Calculated properties

SrZr0.125Hf0.875O3 (space group #140), random substitutional alloy | DFT (r2SCAN) (remark: The cell didn't keep the structure that is given, since the atoms of one kind of site moved 0.35 Å together, so its values are those of a distorted form) | formation energy: -3.64 eV/atom
In6RhBa (space group #123) | DFT (r2SCAN) | bulk modulus: 58 GPa